Simulation summary

cubic CdNaRb<sub>2</sub>F<sub>6</sub> (space group No. 225) | optPBE-vdW | ΔH<sub>f</sub> -2.52 eV per atom
CdP<sub>2</sub>(100) [Pna2<sub>1</sub>]/Cu<sub>2</sub>ZnSnS<sub>4</sub>(100) [I-4] heterointerface | r2SCAN+rVV10 with HSE06 band edges | E<sub>v</sub>(film) - E<sub>v</sub>(substrate) -0.0813 eV | E<sub>c</sub>(film) - E<sub>c</sub>(substrate) 0.706 eV